Calculated properties

According to r2SCAN, LaPt₂O₄ (I4₁/a) has a Fermi-level density of states of 0.52 per eV per atom. According to r2SCAN, ZrInGa₂ (P4/mmm) has a hyperbolic spectral bandwidth Δ(ħω) of 0.00 eV and a mean imaginary part of the interband dielectric function from 800 to 2500 nm of 34. According to r2SCAN+rVV10, Li₂MgAs₂ (P6₃mc) has a magnetic moment of 0.00 Bohr magnetons per atom. At the r2SCAN, harmonic level, Sc₃GeSe₂ (Immm) shows a phonon cutoff frequency from r2SCAN of 256 cm-1, a softest cell-doubling zone-boundary phonon in r2SCAN (imaginary frequencies given as negative) of 74 cm-1, a r2SCAN ratio of the top to the bottom of the first phonon gap (1 if gapless) of 1, a one-dimensional root-mean-square displacement of germanium at 0 K from r2SCAN of 0.039 Å, an average vibrational frequency of Ge (r2SCAN) of 180 cm-1 and a mean force constant of Ge (r2SCAN) of 155 N/m.